Crystal; Space group; System; Theory; Remark; Result
FeNb2O7; No. 2; -; r²SCAN+U+rVV10; -; "volumetric mass density 5.07 g/cc; decomposition energy ΔE_d (compound minus competing phases) 51 meV per atom"
AuI4In; No. 82; -; r²SCAN+rVV10; -; "volumetric mass density 5.83 g/cc; decomposition energy ΔE_d (compound minus competing phases) 55 meV per atom; atomisation energy per atom 2.41 eV/atom"
BeNi2Si2; No. 164; -; DFT-r2SCAN; -; "volumetric mass density 5.41 g/cc; decomposition energy ΔE_d (compound minus competing phases) -22 meV per atom; atomisation energy per atom 4.96 eV/atom; electronic density of states at the Fermi level N(E_F) 0.21 per eV per atom"
a-(Al2O3)0.387(Ta2O5)0.226(SiO2)0.387; -; -; a learned potential; -; "specific mass 4.102 g/cc; atomic number density ρ_0 71.098 atoms/nm³; coordination number averaged over all cations 4.518"
Ca6N14Ta5Ti3; No. 10; -; DFT-r2SCAN; -; "volumetric mass density 7.60 g/cc; decomposition energy ΔE_d (compound minus competing phases) 37 meV per atom; atomisation energy per atom 6.29 eV/atom; electronic density of states at the Fermi level N(E_F) 0.30 per eV per atom"
a-(Ta2O5)0.471(Bi2O3)0.182(HfO2)0.347; -; -; r²SCAN+rVV10; a learned potential made the glass; "gravimetric density 8.345 g/cc; modulus of elasticity 96.067 GPa; average number of nearest neighbors per cation 5.856; mean bond distance 2.078 Å; formation energy E_f -2.898 eV/atom"
Ba2O4V; No. 14; -; r²SCAN+U+rVV10; -; "volumetric mass density 5.44 g/cc; decomposition energy ΔE_d (compound minus competing phases) -2 meV per atom"
Hf4Ru7As6; Amm2; -; DFT-r2SCAN; -; "volumetric mass density 11.23 g/cc; decomposition energy ΔE_d (compound minus competing phases) 59 meV per atom; atomisation energy per atom 5.76 eV/atom; electronic density of states at the Fermi level N(E_F) 0.42 per eV per atom"
anti-K2NiF4-type As2Ca4O; -; -; r²SCAN+rVV10; -; "volumetric mass density 3.47 g/cc; decomposition energy ΔE_d (compound minus competing phases) -54 meV per atom; atomisation energy per atom 4.53 eV/atom"
CrMn3O16P4; No. 2; -; r²SCAN+U; -; "volumetric mass density 3.74 g/cc; decomposition energy ΔE_d (compound minus competing phases) 0 meV per atom"
a-(ZnO)0.703(In2O3)0.099(SnO2)0.198; -; -; r²SCAN+rVV10; a learned potential made the glass; specific mass 6.16 g/cc
SrCuAlGe2; I-4m2; -; DFT-r2SCAN; -; volumetric mass density 5.47 g/cc
Ga2Mg3S6; No. 146; -; DFT-r2SCAN; -; "volumetric mass density 2.64 g/cc; decomposition energy ΔE_d (compound minus competing phases) 54 meV per atom; atomisation energy per atom 3.84 eV/atom"
CaGeMg; No. 62; -; DFT-r2SCAN; -; "volumetric mass density 3.28 g/cc; decomposition energy ΔE_d (compound minus competing phases) -93 meV per atom; atomisation energy per atom 3.22 eV/atom"
K4Mo2O9; No. 8; -; r²SCAN+rVV10; -; "volumetric mass density 3.27 g/cc; decomposition energy ΔE_d (compound minus competing phases) 59 meV per atom; atomisation energy per atom 4.84 eV/atom"
RuZn5; No. 79; NSP calculation; DFT-r2SCAN; -; "volumetric mass density 8.10 g/cc; atomisation energy per atom 2.41 eV/atom; electronic density of states at the Fermi level N(E_F) 0.427 per eV per atom"